r2SCAN+rVV10 gives GdAlO$_{3}$ (001) (Pnma) grown on Rb$_{2}$PtS$_{2}$ (001) (Immm) an ideal work of separation of 0.36 J/m², a shortest nearest-neighbour distance across the interface of 2.83 angstrom and an interface dipole (ID) of 0.88 eV.